Calculated properties

compound & space group & case & theory & remark & energy relative to the unstrained structure [meV per atom] & average in-plane normal stress (+ tensile, − compressive) [GPa] \\
\hline
vanadium monoselenide & P6$_{3}$/mmc & under biaxial strain of -2.4% in the (0001) plane, other dimensions fixed & MACE-MPA-0 (machine-learned potential) & not the ground state & 11.59 & -4.490 \\